Crystal, Theory, Remark, Modulus of elasticity in tension [GPa], Mean coordination number ⟨r⟩, avg. bond length [Å], E_form [eV atom⁻¹], Pressure (p) [GPa]
amorphous C78H22 (2.362 g/cm3), r2SCAN+rVV10, a learned potential made the glass, 307.374, 3.378, 1.486, 0.403, 6.291
amorphous C72Si20H8 at 2.715 g/cm³, r2SCAN+rVV10, a learned potential made the glass, 296.250, 3.615, 1.696, 0.485, 5.223